Computed values

MACE-MPA-0 (machine-learned potential) gives trigonal GeNbCSn [P3m1, no. 156] a volume of the unit cell (8 atoms) of 149.8 Å³.
HSE12s gives BaMgAg2Au3 [C2] a unit cell volume of 306.1 Å³, a number of formula units Z of 2 and a volume per atom of 21.87 Å³.
r²SCAN+rVV10 predicts that orthorhombic Ag2BiGeO5 [Pbca, no. 61] has a unit-cell volume of 1063 Å³ and a number of formula units Z of 8.
r²SCAN+rVV10 predicts that hexagonal KNb3Te6 [P-62m, no. 189] has a cell volume V (10 atoms) of 328.0 Å³.